Computed values

formula & space group & functional & ΔH$_{f}$ [eV atom⁻¹] \\
\hline
AlZn$_{2}$Cu$_{5}$ & I4/mmm, tetragonal & MACE-MPA-0 (machine-learned potential) & -0.14 \\